| Crystal | Symmetry | Functional | Result |
|---|---|---|---|
| double perovskite IrPr2NaO6 | - | r²SCAN | sizes of spin moments without 4f moments (with spin-orbit coupling, Ir) 0.74 μB |
| NpPmO4 | P4/mbm | r²SCAN | sizes of spin moments without 4f moments (with spin-orbit coupling, Np) 1.74 μB; net spin moment without 4f moments (with spin-orbit coupling) 1.91 μB per formula unit |